First-principles data

rubidium lead fluoride RbPb2F5 (I4/mmm) by rev-vdW-DF2 => Hill shear modulus 14.86 GPa, E_VRH 38.12 GPa, elastic tensor component C11 92.27 GPa, elastic tensor component C12 33.27 GPa, elastic tensor component C13 6.78 GPa
La3N2S (P-3m1) by MACE-MPA-0 (machine-learned potential) => Hill shear modulus 48.20 GPa, E_VRH 124.0 GPa, elastic tensor component C11 152.0 GPa, elastic tensor component C12 68.20 GPa, elastic tensor component C13 65.77 GPa, elastic tensor component C33 167.8 GPa
HfNb2CN2 (I4mm) by MACE-MPA-0 (machine-learned potential) => Hill shear modulus 132.8 GPa, E_VRH 346.7 GPa, elastic tensor component C11 498.5 GPa, elastic tensor component C12 268.4 GPa, elastic tensor component C13 157.4 GPa, elastic tensor component C33 519.6 GPa
HfTi2FeOs2Al6 (Imm2) by DFT-PBEsol => Hill shear modulus 56.91 GPa, E_VRH 154.0 GPa, ω_max(Γ) of the simulation cell 408.8 cm-1, HfTi2Os3Al6–HfTi2Fe3Al6 mixing energy (Imm2 endmembers as reference) -8.354 meV per atom, Poisson's ratio from the Hill-averaged bulk and shear moduli 0.353, longitudinal wave speed c_L in a polycrystal 5.450 km/s
Ga4AlP4As (I-4m2) by GFN1-xTB (tight binding) => Hill shear modulus 36.66 GPa, E_VRH 92.94 GPa, elastic tensor component C11 122.0 GPa, elastic tensor component C12 28.50 GPa, elastic tensor component C13 49.55 GPa, elastic tensor component C33 100.3 GPa
Cs2K2ZnBi2 intermetallic (R-3m) by SevenNet-0 (machine-learned potential) => Hill shear modulus 2.46 GPa, E_VRH 6.55 GPa, elastic tensor component C11 11.08 GPa, elastic tensor component C12 2.83 GPa, elastic tensor component C13 3.97 GPa, elastic tensor component C33 16.13 GPa
Y5RuAl4 (P4/mmm) by PET-MAD-S 1.6 (machine-learned potential) => Hill shear modulus 42.34 GPa, E_VRH 105.0 GPa, elastic tensor component C11 109.0 GPa, elastic tensor component C12 46.38 GPa, elastic tensor component C13 50.82 GPa, elastic tensor component C33 92.75 GPa
MoV2C (Cmcm) by MACE-MPA-0 (machine-learned potential) => Hill shear modulus 81.79 GPa, E_VRH 221.3 GPa, Poisson's ratio from the Hill-averaged bulk and shear moduli 0.353, longitudinal wave speed c_L in a polycrystal 6.871 km/s, speed of sound (shear waves, polycrystal) 3.275 km/s, Debye temperature from elastic constants 486.9 K